Simulation summary

We ran HSE06 hybrid DFT on Bi5Sb3O16 in P-1 and found that its net moment is 0.00 μB/formula unit.

When Sr5B4TeO14 in P4/mnc is calculated with r2SCAN meta-GGA, the total magnetic moment is 0.00 μB/formula unit.